Simulation summary

Compound; Space group; Functional; Remark; Result
Pb2CmSbO6; C2/c, monoclinic; r²SCAN; -; "energy above the convex hull 26 meV/atom; atomization energy per atom 4.87 eV/atom; calculated density 9.71 g/cm^3; total moment μ_tot 0.00 μB per formula unit; formation energy per atom including spin-orbit coupling -1.894 eV/atom"
ZrV2S2Se4; C2/m, monoclinic; r²SCAN+rVV10; without LO-TO splitting; highest-frequency Γ mode without LO–TO splitting 363 cm^-1
La2Cu2Mg; Immm, orthorhombic; GGA-PBEsol; -; average DOS within approximately ±0.2 eV of the Fermi level 0.792 states/eV per atom
SrCu; R-3m, rhombohedral; HSE; -; lowest zone-center optical phonon frequency (negative if imaginary) 68.39 cm^-1